Computed values

We ran optB88-vdW on Hf3AsPS3 in P-6 and found that its cell volume V (8 atoms) is 160.6 Å³. When CdBr2 in P3m1 is calculated with DFT-LDA, the cell volume V (9 atoms) is 232.1 Å³. We ran DFT (PBE) on rocksalt SrO and found that its cell volume V is 140.9 Å³, its number of formula units Z is 4 and its volume per atom is 17.61 Å³. We ran r2SCAN+D3(BJ) on SiC in Cmmm and found that its cell volume V (Z = 4) is 114.6 Å³ and its volume per atom is 14.33 Å³.